First-principles data

the study of a defect (r2SCAN, against HSE06's band edges) run on InAgGeS₄ (I-4), gallium at the germanium position (Ga_Ge) finished: E_form (mid-gap Fermi level, growth conditions favoring the defect) = 0.51 eV
r2SCAN meta-GGA run on Pt₇Ba₂O₁₈ (P-1) finished: shear modulus = 72.4 GPa, modulus of elasticity in tension = 186 GPa, Poisson ratio = 0.28, theoretical density = 9.77 g/cm3, modulus of hydrostatic compression = 139 GPa, universal anisotropy factor A_U = 0.45
r2SCAN+rVV10 run on Mg₃Te₂Se (Cc) finished: average on-site IFC (Mg) = 86 N/m, average on-site IFC (Te) = 97 N/m, average on-site IFC (Se) = 104 N/m
r2SCAN+U+rVV10 run on Am₂Cu₃Ca₄O₈Cl₄ (I4/mmm) finished: magnetic moment per atom = 0.00 μB per atom